DFT results

1. trigonal CsI6NaTc (space group P312): r²SCAN+rVV10 conventional cell volume (9 atoms) 419.6 Å³
2. trigonal CdO6Sb2 (space group P-31c): r²SCAN+rVV10 conventional cell volume 210.6 Å³, number of atoms in the cell 18
3. AgBi2I7 (space group P-1): r²SCAN+rVV10 conventional cell volume (10 atoms) 404.9 Å³, volume per atom 40.49 Å³
4. monoclinic Ga2S7Si2 (space group C2/m): DFT-PBEsol conventional cell volume (Z = 2) 467.3 Å³
5. Mo2AlC (space group R3m): DFT (r2SCAN) conventional cell volume (hexagonal axes, Z = 3) 158.6 Å³
6. tetragonal Ag2Ti3 (space group I4/mmm): PET-OMat-S (machine-learned potential) conventional cell volume (10 atoms) 172.2 Å³
7. tetragonal GdH4Mo2Nb2 (space group I4/mmm): DFT (r2SCAN) conventional cell volume (18 atoms) 213.1 Å³
8. monoclinic HfNbO8TiZr (space group P2): SevenNet-l3i5 (machine-learned potential) conventional cell volume (Z = 1) 163.7 Å³, volume per atom 13.64 Å³
9. orthorhombic FeSb2 (space group Pnnm): MACE-MPA-0 (machine-learned potential) conventional cell volume (6 atoms) 121.1 Å³
10. tetragonal In4NbRh6Ti (space group I4/mmm): hybrid DFT (HSE06) conventional cell volume (24 atoms) 388.7 Å³
11. hexagonal AuRh (space group P-6m2): DFT (r2SCAN) conventional cell volume 31.61 Å³, number of formula units Z 1, volume per atom 15.80 Å³
12. AlB2-type B2V (space group P6/mmm): SCAN conventional cell volume 23.22 Å³, number of atoms in the cell 3
13. rhombohedral Al2GaLuO6 (space group R3): MACE-MPA-0 (machine-learned potential) conventional cell volume (hexagonal axes, Z = 3) 304.3 Å³
14. BaAlGa3O7 (space group P63): DFT (r2SCAN) conventional cell volume (24 atoms) 298.3 Å³
15. PbS2 (space group I4/mcm): DFT-PBE conventional cell volume (12 atoms) 290.4 Å³
16. monoclinic BaBr6RbSc (space group P2_1): r²SCAN+rVV10 conventional cell volume (Z = 2) 593.3 Å³
17. τ-B6Hf3Ni20: DFT (r2SCAN) conventional cell volume (Z = 4) 1182 Å³, volume per atom 10.19 Å³
18. BaCuGe (space group P63/mmc): DFT (LDA) conventional cell volume (Z = 2) 146.0 Å³, volume per atom 24.33 Å³
19. NiCu2Zn (space group P4/mmm): PET-MAD-S 1.6 (machine-learned potential) conventional cell volume (4 atoms) 46.04 Å³
20. Mg3Sc5N7 (space group R3m): DFT (r2SCAN) conventional cell volume (hexagonal axes) 541.8 Å³, number of formula units Z 3, volume per atom 12.04 Å³
21. tetragonal BiKS2 (space group P4_122): r²SCAN+rVV10 conventional cell volume 459.5 Å³, number of atoms in the cell 16
22. trigonal CHfMo2N2 (space group P3m1): DFT (r2SCAN) conventional cell volume 64.57 Å³, number of atoms in the cell 6, volume per atom 10.76 Å³
23. tetragonal GeLaSc (space group I4/mmm): DFT (r2SCAN) conventional cell volume 312.8 Å³, number of atoms in the cell 12
24. cubic CaGa2O4 (space group Fd-3m): WC conventional cell volume (Z = 8) 659.8 Å³
25. Li3LaAs2 (space group P-3m1): DFT (r2SCAN) conventional cell volume (Z = 1) 115.6 Å³, volume per atom 19.27 Å³
26. hexagonal CdTe: PET-OMat-S (machine-learned potential) conventional cell volume (Z = 2) 145.5 Å³
27. rhombohedral Na3Li(SO4)2·6H2O (space group R3c): LAK conventional cell volume (hexagonal axes) 1784 Å³, number of atoms in the cell 192
28. rhombohedral In7NP6 (space group R3m): MACE-MPA-0 (machine-learned potential) conventional cell volume (hexagonal axes) 1053 Å³, number of formula units Z 3
29. hexagonal AlTi (space group P6_3/mmc): DFT-PBE conventional cell volume 67.07 Å³, number of formula units Z 2
30. La6MnSb2 (space group P-62m): r²SCAN+rVV10 conventional cell volume 294.4 Å³, number of atoms in the cell 9, volume per atom 32.71 Å³
31. tetragonal AlAs2In2Sb (space group I-4m2): DFT (LDA) conventional cell volume 334.0 Å³, number of atoms in the cell 12
32. monoclinic Cu3F2O6Se2 (space group C2/m): r²SCAN+U+rVV10 conventional cell volume (Z = 2) 339.6 Å³, volume per atom 13.06 Å³